Compound & Symmetry & Case & Functional & Remark & Result \\
\hline
corundum (Al$_{2}$O$_{3}$) & - & Si–H complex (Si$_{Al}$–H$_{i}$) & r2SCAN & Si_Al–H_i(-2) has rearranged away from the named sites & (−1/−2) CTL above the VBM 6.02 eV \\
CaF2 & Fm-3m & Y on Ca's site next to interstitial H & HSE06 & the host may rearrange around Y_Ca–H_i(-1); the host may rearrange around Y_Ca–H_i(-2) & (−1/−2) CTL above the VBM 9.40 eV; (−1/−2) CTL below the CBM 0.05 eV \\